Simulation summary

Crystal; Symmetry; System; Method; Remark; Result
YAu2(SO4)4; C2/m; at T = 300 K; r²SCAN; -; "median vg (heat carriers, highest-κ direction) 1.8 km/s; median relaxation time of heat-carrying phonons along the highest-κ direction 4.3 ps"
Ta3Zn2N; P4_132; -; r²SCAN; -; magnetic moment 0.0 μB per atom
Mn5Fe5Ga2; C2/m; -; r²SCAN; -; calculated electronic band gap 0.0 eV
YGaSi; P3m1; -; r²SCAN; metallic, and in good metals electrons carry most of the heat; "B/G 1.59; longitudinal wave velocity 5.21 km/s; shear-wave speed cs 3.05 km/s; average speed of sound 3.38 km/s; Debye temperature 372 K; κ_min 0.86 W m⁻¹ K⁻¹"
Ti2CuAl3; R-3m; -; r²SCAN; -; "shear modulus G 93.4 GPa; elastic modulus (E) 225 GPa; Poisson ratio 0.20; ρ 4.40 g/cm3; bulk modulus 127 GPa; universal anisotropy index A^U 0.04"
Hf4GaN2; Cmcm; -; phonons alone in r2SCAN, at 300 K; -; r2SCAN electron mean free path at 300 K 5.8 nm
Sc6Zn5In; Immm; -; r²SCAN; -; "elastic stiffness constant C44 75.2 GPa; elastic stiffness constant C55 22.6 GPa; elastic stiffness constant C66 75.1 GPa"
BiTeSe; C2/m; -; r2SCAN+rVV10; -; "single-layer electron affinity 3.58 eV; monolayer thickness between outermost atomic centers 2.75 Å; interlayer distance in the bulk crystal 5.64 Å; shortest distance between atoms in adjacent layers 3.33 Å"
ZrMn2Al5; I4/mmm; -; r²SCAN; -; "shortest Mn–Al distance 2.56 Å; shortest Zr–Al distance 2.81 Å"
C6H4BrNO; P21/c; -; r2SCAN+rVV10; -; "shortest C–H distance 1.08 Å; shortest C–O distance 1.21 Å; shortest C–N distance 1.31 Å; shortest C–Br distance 1.92 Å"
Cu2Mn2O7; Fdd2; -; r2SCAN+U; -; "dE_g/dP -5.5 meV/GPa; calculated ∂Eg/∂(ln V) 0.37 eV; volume dependence of the magnetic moment, ∂ln m/∂ln V -0.24; bulk modulus 67.3 GPa"
Ba4BiInO8; Cmmm; holes; r2SCAN + SOC; -; "thermopower S with 1e+18 carriers/cm³ at 300 K 655 uV/K; thermopower S with 1e+19 carriers/cm³ at 300 K 457 uV/K; thermopower S with 1e+20 carriers/cm³ at 300 K 263 uV/K; thermopower S with 1e+21 carriers/cm³ at 300 K 103 uV/K"